Computed values

| crystal | symmetry | system | functional | remark | result |
|---|---|---|---|---|---|
| α-quartz SiO$_{2}$ | - | zirconium–magnesium defect pair (Zr$_\text{Si}$–Mg$_\text{Si}$) | r2SCAN | - | binding energy E$_{b}$ (isolated defects minus complex) for Mg$_\text{Si}$ (q = -2) + Zr$_\text{Si}$ (q = 0) -> (Mg$_\text{Si}$-Zr$_\text{Si}$) (q = -2) 0.01 eV |
| α-Al2O3 | R-3c | F on O's site next to a vacancy of Al | HSE06 | F_O–v_Al(+3) can rearrange into a lower defect; the host may rearrange around F_O–v_Al(+3); v_Al(+3) can rearrange into a lower defect; the host may rearrange around v_Al(+3); v_Al can rearrange into a lower defect | binding energy E$_{b}$ (isolated defects minus complex) for Fermi energy at the valence band edge 0.26 eV |